Calculated properties

3C-SiC (F-43m), P on Si's site by r2SCAN with HSE06 band edges (remark: further charges may be stable) → E_CBM - E(+/0) 0.04 eV; vs experimental value: SiC (4H, P63mc): defect level below the conduction band 93 meV, or 0.093 eV (for P, donor)
LaTmO₃ (Pnma), Oᵢ defect by r2SCAN with HSE06 band edges (remark: 4f levels left out) → E_CBM - E(2+/+) 6.33 eV, E(+/0) - E_VBM 0.75 eV, E_CBM - E(+/0) 5.70 eV, E(0/2−) - E_VBM 2.17 eV, E_CBM - E(0/2−) 4.28 eV
CuNb₁₃O₃₃ (C2/m), Cu_{Nb} defect, Wyckoff position 4i (0.14, 0, 0.97) by r2SCAN with HSE06 band edges (remark: further charges may be stable; By its imaginary polar vibration the perfect crystal would distort at 0 K, and these numbers are for the undistorted form) → E_CBM - E(2−/3−) 1.67 eV, E(3−/4−) - E_VBM 1.95 eV, E_CBM - E(3−/4−) 0.03 eV
RbTi2Br9 (P2/c), interstitial H by DD-RSH-CAM → E_CBM - E(+/0) 2.25 eV, E(0/−) - E_VBM 2.11 eV
Mg₄TiN₄ (P-1), Al_{Mg} defect, Wyckoff position 2i (0.25, 0.74, 0.5) by r2SCAN with HSE06 band edges → E_CBM - E(+/0) 0.04 eV
TiSn₇O₁₆ (Immm), Snᵢ defect by r2SCAN with HSE06 band edges (remark: further charges may be stable) → E_CBM - E(4+/3+) 1.32 eV
ZrNBr (R-3m), V_{Br} defect by r2SCAN+rVV10 with HSE06 band edges → E_CBM - E(+/0) 0.10 eV
Ba₂SrTeO₆ (R-3), N_{O} defect by r2SCAN with HSE06 band edges (remark: further charges may be stable) → E_CBM - E(3+/2+) 5.11 eV
Ba₃(BO₃)As (P6₃/mmc), As_{O} defect by r2SCAN with HSE06 band edges → E_CBM - E(2+/+) 2.26 eV, E(0/−) - E_VBM 1.03 eV, E_CBM - E(0/−) 1.26 eV
rhombohedral YOF (R-3m), Feᵢ defect by r2SCAN with HSE06 band edges (remark: further charges may be stable) → E_CBM - E(4+/3+) 5.67 eV, E(3+/2+) - E_VBM 1.59 eV, E_CBM - E(3+/2+) 5.06 eV, E(2+/+) - E_VBM 2.67 eV, E_CBM - E(2+/+) 3.97 eV
MgCd3O4 (P-43m), Li on Mg's site by r2SCAN with HSE06 band edges (remark: further charges may be stable) → E_CBM - E(+/0) 1.32 eV, E(0/−) - E_VBM 0.59 eV, E_CBM - E(0/−) 1.24 eV
Ba2PtZrO6 (Fm-3m), Pt on Ba's site by r2SCAN with HSE06 band edges → E_CBM - E(+/0) 2.46 eV
BaNbSbO6 (P-31c), Si on Sb's site by r2SCAN with HSE06 band edges (remark: further charges may be stable) → E_CBM - E(+/0) 3.15 eV, E(0/−) - E_VBM 1.46 eV, E_CBM - E(0/−) 2.75 eV
6H-ZnS (P63mc), Al on Zn's site, site 2b at 1/3 2/3 0.17 by HSE06 → E_CBM - E(+/0) 0.04 eV; vs experimental value: ZnS (phase not stated): defect level below the conduction band 180 meV (for Al, donor)
wurtzite InP (P6₃mc), In_{P} defect by HSE06 → E_CBM - E(2+/+) 1.31 eV, E(+/0) - E_VBM 0.58 eV, E_CBM - E(+/0) 0.90 eV, E(0/−) - E_VBM 0.93 eV, E_CBM - E(0/−) 0.55 eV
BaTa₂O₆ (P-31m), N_{O} defect by r2SCAN with HSE06 band edges (remark: further charges may be stable) → E_CBM - E(3+/2+) 5.48 eV, E(2+/+) - E_VBM 1.52 eV, E_CBM - E(2+/+) 4.41 eV, E(+/−) - E_VBM 1.78 eV, E_CBM - E(+/−) 4.16 eV